Computed values

[r2SCAN shifted to the HSE06 gap] KBaYB2O6 [R3m]: onset of direct absorption at 1 per μm = 6.90 eV, theoretical onset above band gap = 1.11 eV, onset of direct absorption at 10 per μm = 7.40 eV, direct absorption at 589 nm = 0.00 per μm, efficiency of an ideal solar cell 0.5 μm thick by direct absorption = 0.0 %
[r2SCAN+rVV10 shifted to the HSE06 gap] ordered Na0.5Li0.5CaCl3 [R3]: onset of direct absorption at 1 per μm = 7.21 eV, theoretical onset above band gap = 0.05 eV, onset of direct absorption at 10 per μm = 7.55 eV, direct absorption at 589 nm = 0.00 per μm, efficiency of an ideal solar cell 0.5 μm thick by direct absorption = 0.0 %
[r2SCAN+rVV10 shifted to the HSE06 gap] C11H13FN2O5 [P-1]: onset of direct absorption at 1 per μm = 4.50 eV, theoretical onset above band gap = 0.07 eV, onset of direct absorption at 10 per μm = 4.74 eV, direct absorption at 589 nm = 0.00 per μm, efficiency of an ideal solar cell 0.5 μm thick by direct absorption = 0.0 %
[r2SCAN+rVV10 shifted to the HSE06 gap] Pt2GeO6 [C2/m]: onset of direct absorption at 1 per μm = 3.68 eV, theoretical onset above band gap = 0.44 eV, onset of direct absorption at 10 per μm = 4.25 eV, direct absorption at 589 nm = 0.00 per μm, efficiency of an ideal solar cell 0.5 μm thick by direct absorption = 0.5 %
[r2SCAN+rVV10 shifted to the HSE06 gap] SrN2I2 [C2/m]: onset of direct absorption at 1 per μm = 5.63 eV, theoretical onset above band gap = 0.46 eV, onset of direct absorption at 10 per μm = 5.68 eV, direct absorption at 589 nm = 0.00 per μm, efficiency of an ideal solar cell 0.5 μm thick by direct absorption = 0.0 %
[r2SCAN+rVV10 shifted to the HSE06 gap] Rb3YBi2S6 [C2/m]: onset of direct absorption at 1 per μm = 3.26 eV, theoretical onset above band gap = 0.51 eV, onset of direct absorption at 10 per μm = 3.35 eV, direct absorption at 589 nm = 0.00 per μm, efficiency of an ideal solar cell 0.5 μm thick by direct absorption = 2.4 %
[r2SCAN shifted to the HSE06 gap + SOC] K3Y2BiS6 [C2/m]: onset of direct absorption at 1 per μm = 3.25 eV, theoretical onset above band gap = 0.03 eV, onset of direct absorption at 10 per μm = 3.25 eV, direct absorption at 589 nm = 0.00 per μm, efficiency of an ideal solar cell 0.5 μm thick by direct absorption = 2.5 %
[r2SCAN+rVV10 shifted to the HSE06 gap] Ba2OAtF [C2/m]: onset of direct absorption at 1 per μm = 4.25 eV, theoretical onset above band gap = 0.21 eV, onset of direct absorption at 10 per μm = 5.06 eV, direct absorption at 589 nm = 0.00 per μm, efficiency of an ideal solar cell 0.5 μm thick by direct absorption = 0.0 %
[r2SCAN shifted to the HSE06 gap] Ga2CaO4 [Pna2_1]: onset of direct absorption at 1 per μm = 4.89 eV, theoretical onset above band gap = 0.02 eV, onset of direct absorption at 10 per μm = 5.49 eV, direct absorption at 589 nm = 0.00 per μm, efficiency of an ideal solar cell 0.5 μm thick by direct absorption = 0.0 %
[r2SCAN shifted to the HSE06 gap] CsTlBeF4 [P21/m]: onset of direct absorption at 1 per μm = 5.25 eV, theoretical onset above band gap = 0.00 eV, onset of direct absorption at 10 per μm = 5.42 eV, direct absorption at 589 nm = 0.00 per μm, efficiency of an ideal solar cell 0.5 μm thick by direct absorption = 0.0 %
[r2SCAN shifted to the HSE06 gap] Al2MgCa2Si3O12 [P1]: onset of direct absorption at 1 per μm = 7.03 eV, theoretical onset above band gap = 0.13 eV, onset of direct absorption at 10 per μm = 8.01 eV, direct absorption at 589 nm = 0.00 per μm, efficiency of an ideal solar cell 0.5 μm thick by direct absorption = 0.0 %
[r2SCAN shifted to the HSE06 gap] Zn2MgBaF8 [P-1]: onset of direct absorption at 1 per μm = 7.59 eV, theoretical onset above band gap = 0.78 eV, onset of direct absorption at 10 per μm = 8.44 eV, direct absorption at 589 nm = 0.00 per μm, efficiency of an ideal solar cell 0.5 μm thick by direct absorption = 0.0 %
[r2SCAN+rVV10 shifted to the HSE06 gap] YCeO2Br2 [P4mm]: onset of direct absorption at 1 per μm = 4.45 eV, theoretical onset above band gap = 0.94 eV, onset of direct absorption at 10 per μm = 7.26 eV, direct absorption at 589 nm = 0.00 per μm, efficiency of an ideal solar cell 0.5 μm thick by direct absorption = 0.2 %
[r2SCAN+rVV10 shifted to the HSE06 gap] C16H16N4O4 [P-1]: onset of direct absorption at 1 per μm = 3.70 eV, theoretical onset above band gap = 0.09 eV, onset of direct absorption at 10 per μm = 4.02 eV, direct absorption at 589 nm = 0.00 per μm, efficiency of an ideal solar cell 0.5 μm thick by direct absorption = 0.6 %
[r2SCAN+U shifted to the HSE06 gap] CaFeF5 [C2/c]: onset of direct absorption at 1 per μm = 5.75 eV, theoretical onset above band gap = 0.77 eV, onset of direct absorption at 10 per μm = 6.18 eV, direct absorption at 589 nm = 0.00 per μm, efficiency of an ideal solar cell 0.5 μm thick by direct absorption = 0.0 %
[r2SCAN+rVV10 shifted to the HSE06 gap] C12H12Cl2CoN2 [P-1]: onset of direct absorption at 1 per μm = 4.12 eV, theoretical onset above band gap = 0.01 eV, onset of direct absorption at 10 per μm = 4.61 eV, direct absorption at 589 nm = 0.00 per μm, efficiency of an ideal solar cell 0.5 μm thick by direct absorption = 0.0 %
[r2SCAN+rVV10 shifted to the HSE06 gap] ZnYRbBr6 [P312]: onset of direct absorption at 1 per μm = 4.71 eV, theoretical onset above band gap = 0.08 eV, onset of direct absorption at 10 per μm = 5.09 eV, direct absorption at 589 nm = 0.00 per μm, efficiency of an ideal solar cell 0.5 μm thick by direct absorption = 0.0 %
[r2SCAN shifted to the HSE06 gap] InPdAgF6 [P4_2nm]: onset of direct absorption at 1 per μm = 2.95 eV, theoretical onset above band gap = 0.03 eV, onset of direct absorption at 10 per μm = 2.98 eV, direct absorption at 589 nm = 0.00 per μm, efficiency of an ideal solar cell 0.5 μm thick by direct absorption = 4.3 %
[r2SCAN+rVV10 shifted to the HSE06 gap] C2H3N [Cmc21]: onset of direct absorption at 1 per μm = 8.18 eV, theoretical onset above band gap = 0.28 eV, onset of direct absorption at 10 per μm = 8.23 eV, direct absorption at 589 nm = 0.00 per μm, efficiency of an ideal solar cell 0.5 μm thick by direct absorption = 0.0 %
[r2SCAN+rVV10 shifted to the HSE06 gap] hcp Ar [P63/mmc]: onset of direct absorption at 1 per μm = 10.41 eV, theoretical onset above band gap = 0.00 eV, onset of direct absorption at 10 per μm = 10.91 eV, direct absorption at 589 nm = 0.00 per μm, efficiency of an ideal solar cell 0.5 μm thick by direct absorption = 0.0 %
[r2SCAN+rVV10 shifted to the HSE06 gap] C13H16N4OS [P-1]: onset of direct absorption at 1 per μm = 3.32 eV, theoretical onset above band gap = 0.19 eV, onset of direct absorption at 10 per μm = 3.84 eV, direct absorption at 589 nm = 0.00 per μm, efficiency of an ideal solar cell 0.5 μm thick by direct absorption = 2.3 %
[r2SCAN shifted to the HSE06 gap] Nb3Ba2KO10 [P4/mmm]: onset of direct absorption at 1 per μm = 3.82 eV, theoretical onset above band gap = 0.99 eV, onset of direct absorption at 10 per μm = 4.29 eV, direct absorption at 589 nm = 0.00 per μm, efficiency of an ideal solar cell 0.5 μm thick by direct absorption = 0.2 %
[r2SCAN+rVV10 shifted to the HSE06 gap] TlRbGeOSe2 [C2/m]: onset of direct absorption at 1 per μm = 2.88 eV, theoretical onset above band gap = 0.17 eV, onset of direct absorption at 10 per μm = 3.51 eV, direct absorption at 589 nm = 0.00 per μm, efficiency of an ideal solar cell 0.5 μm thick by direct absorption = 6.2 %
[r2SCAN shifted to the HSE06 gap] KNa2InF6 [R3]: onset of direct absorption at 1 per μm = 7.63 eV, theoretical onset above band gap = 0.17 eV, onset of direct absorption at 10 per μm = 8.10 eV, direct absorption at 589 nm = 0.00 per μm, efficiency of an ideal solar cell 0.5 μm thick by direct absorption = 0.0 %
[r2SCAN shifted to the HSE06 gap] EuClF [P4/nmm]: onset of direct absorption at 1 per μm = 3.59 eV, theoretical onset above band gap = 0.53 eV, onset of direct absorption at 10 per μm = 3.83 eV, direct absorption at 589 nm = 0.00 per μm, efficiency of an ideal solar cell 0.5 μm thick by direct absorption = 1.2 %
[r2SCAN+rVV10 shifted to the HSE06 gap] C14H11Br2N [P21]: onset of direct absorption at 1 per μm = 3.55 eV, theoretical onset above band gap = 0.02 eV, onset of direct absorption at 10 per μm = 3.66 eV, direct absorption at 589 nm = 0.00 per μm, efficiency of an ideal solar cell 0.5 μm thick by direct absorption = 1.0 %
[r2SCAN shifted to the HSE06 gap] CaSbO2I [P2_1/m]: onset of direct absorption at 1 per μm = 4.27 eV, theoretical onset above band gap = 0.71 eV, onset of direct absorption at 10 per μm = 4.35 eV, direct absorption at 589 nm = 0.00 per μm, efficiency of an ideal solar cell 0.5 μm thick by direct absorption = 0.0 %
[r2SCAN shifted to the HSE06 gap] HfZn2F8 [C2/m]: onset of direct absorption at 1 per μm = 8.01 eV, theoretical onset above band gap = 0.81 eV, onset of direct absorption at 10 per μm = 8.82 eV, direct absorption at 589 nm = 0.00 per μm, efficiency of an ideal solar cell 0.5 μm thick by direct absorption = 0.0 %
[r2SCAN shifted to the HSE06 gap] BeZnSe2 [I-42d]: onset of direct absorption at 1 per μm = 3.65 eV, theoretical onset above band gap = 0.04 eV, onset of direct absorption at 10 per μm = 4.44 eV, direct absorption at 589 nm = 0.00 per μm, efficiency of an ideal solar cell 0.5 μm thick by direct absorption = 0.7 %
[r2SCAN+U shifted to the HSE06 gap] LuFeO3 [P63cm]: onset of direct absorption at 1 per μm = 3.05 eV, theoretical onset above band gap = 0.03 eV, onset of direct absorption at 10 per μm = 4.14 eV, direct absorption at 589 nm = 0.00 per μm, efficiency of an ideal solar cell 0.5 μm thick by direct absorption = 3.9 %
[r2SCAN+rVV10 shifted to the HSE06 gap] C14H15NO2 [Aea2]: onset of direct absorption at 1 per μm = 3.42 eV, theoretical onset above band gap = 0.04 eV, onset of direct absorption at 10 per μm = 3.93 eV, direct absorption at 589 nm = 0.00 per μm, efficiency of an ideal solar cell 0.5 μm thick by direct absorption = 1.6 %
[r2SCAN shifted to the HSE06 gap] Ba2PdO6H6 [P2_1/c]: onset of direct absorption at 1 per μm = 4.33 eV, theoretical onset above band gap = 0.09 eV, onset of direct absorption at 10 per μm = 5.94 eV, direct absorption at 589 nm = 0.00 per μm, efficiency of an ideal solar cell 0.5 μm thick by direct absorption = 0.0 %